HSE06 predicts that Rb₂NaNpF₆ in P1̄ has a computed band gap of 2.69 eV.